First-principles data

According to DFT (r2SCAN), an amorphous Si0.9Ga0.1O1.42N0.35/Ga2AsSb stack (remark: a learned potential made the glass; this method failed its lab check) has a gate dielectric density of 2.592 g/cm³ and an insulator's high-frequency relative permittivity ε∞ of 2.548. According to DFT (r2SCAN), an amorphous Sm0.9Sr0.1O0.88N0.38/GaN stack (remark: a learned potential made the glass) has a gate dielectric density of 6.527 g/cm³ and an insulator's high-frequency relative permittivity ε∞ of 4.681. At the DFT (r2SCAN) level, amorphous Hf0.7Si0.3O2 on monolayer MoSe2 (remark: a learned potential made the glass; this method failed its lab check) shows a gate dielectric density of 6.655 g/cm³ and an insulator's high-frequency relative permittivity ε∞ of 3.374. According to DFT (r2SCAN), an amorphous Sc0.7Er0.3O1.5/4H-SiC stack (remark: a learned potential made the glass) has a gate dielectric density of 5.28 g/cm³ and an insulator's high-frequency relative permittivity ε∞ of 3.99.